Computed values

With r2SCAN+rVV10, we obtain for TlPaBr6 (C2/m) a m_e* (DOS) of 33 m0, a N_C (300 K) of 4.7e+21 cm^-3, an energy separation between the two lowest conduction bands of 0.12 eV, an effective hole mass of 2.4 m0, a hole effective mass parallel to the layers of 4.7 m0 and a DOS effective mass m*_DOS (holes) of 3.7 m0.